cubic SrPr$_7$Ni$_8$Bi$_8$ in F$\bar{4}$3m, No. 216; HSE06; unit cell volume (96 atoms) 2347 Å³
CoPtPd2Si4 in Pm; PBE; unit cell volume (8 atoms) 114.2 Å³
orthorhombic Ag$_3$NbSeTe$_3$ in Ima2, No. 46; HSE06; unit cell volume (32 atoms) 1062 Å³
tetragonal UCo$_2$Si$_2$ in I4/mmm, No. 139; r2SCAN; unit cell volume (Z = 2) 147.8 Å³; volume per atom 14.78 Å³
monoclinic AuPdIn$_2$ in Pm, No. 6; PBEsol (remark: doubtful: it relaxed to a cell whose proportions differ from the given one's by over 8%); unit cell volume (Z = 1) 76.50 Å³
triclinic VMo$_6$S$_8$ in P1, No. 1; r2SCAN; unit cell volume 270.2 Å³; number of atoms in the cell 15
monoclinic PdPtGeSi in Pm, No. 6; PBEsol; unit cell volume (Z = 2) 122.9 Å³
hexagonal Ba$_2$La$_3$Si$_7$ in P$\bar{6}$2m, No. 189; r2SCAN; unit cell volume (Z = 1) 312.6 Å³
LuN in Fm-3m; r2SCAN; unit cell volume (8 atoms) 106.3 Å³
Y2O2Te in I4/mmm; r2SCAN; unit cell volume (10 atoms) 191.2 Å³
WTe2F in R-3m; PBEsol; unit cell volume (hexagonal axes) 267.6 Å³; number of formula units Z 3
TiBaN2 in I-42d; PBEsol; unit cell volume 265.3 Å³; number of formula units Z 4
tetragonal BiCoIrO$_6$ in P4$_2$nm, No. 102; r2SCAN+U; unit cell volume 211.9 Å³; number of formula units Z 2; volume per atom 11.77 Å³
orthorhombic Ru$_2$IrAg in Pmmm, No. 47; r2SCAN; unit cell volume 58.41 Å³; number of formula units Z 1
tetragonal TiO$_2$ in P4$_2$/nmc, No. 137; PET-OMAD-S (machine-learned potential); unit cell volume (6 atoms) 57.82 Å³; volume per atom 9.636 Å³
monoclinic AlSiAs in Cm, No. 8; r2SCAN; unit cell volume 264.9 Å³; number of formula units Z 4
rhombohedral KRhF$_6$ in R$\bar{3}$m, No. 166; r2SCAN; unit cell volume (hexagonal axes) 353.8 Å³; number of atoms in the cell 24; volume per atom 14.74 Å³
Hf4NiN2 in Cmcm; r2SCAN; unit cell volume 403.8 Å³; number of formula units Z 4; volume per atom 14.42 Å³
TaZrInN4 in P4122; r2SCAN; unit cell volume 369.9 Å³; number of atoms in the cell 28
tetragonal MoB; HSE06; unit cell volume (Z = 8) 162.2 Å³
hexagonal LiSrCl$_3$ in P6$_3$/m, No. 176; r2SCAN+rVV10; unit cell volume (10 atoms) 214.7 Å³
tetragonal BaMn$_2$In$_2$ in I4/mmm, No. 139; r2SCAN; unit cell volume 272.7 Å³; number of atoms in the cell 10
tetragonal BaCd$_2$AgSi in I4mm, No. 107; SOGGA; unit cell volume (10 atoms) 235.3 Å³
Cd5SSe4 in I-4; r2SCAN; unit cell volume 562.2 Å³; number of atoms in the cell 20
trigonal HgMnSeTe in P3m1, No. 156; MACE-MPA-0 (machine-learned potential); unit cell volume (4 atoms) 126.1 Å³
monoclinic YZnGaO$_4$ in Cm, No. 8; r2SCAN; unit cell volume 516.6 Å³; number of atoms in the cell 42
monoclinic Y$_2$CoSi$_2$ in C2/m, No. 12; PBE; unit cell volume 377.0 Å³; number of formula units Z 4
tetragonal TaIrCo$_2$ in P4/mmm, No. 123; PBEsol; unit cell volume (4 atoms) 50.75 Å³
tetragonal LiBa$_2$Bi$_3$ in I4mm, No. 107; PBE; unit cell volume (12 atoms) 424.4 Å³
hexagonal HfSeTe in P$\bar{6}$m2, No. 187; PBE+D3(BJ); unit cell volume 158.5 Å³; number of atoms in the cell 6
BaCaTi2O6 in R3m; PBEsol; unit cell volume (hexagonal axes) 363.6 Å³; number of formula units Z 3
rhombohedral Na$_3$LaH$_2$O$_2$ in R$\bar{3}$m, No. 166; r2SCAN; unit cell volume (hexagonal axes, Z = 3) 373.9 Å³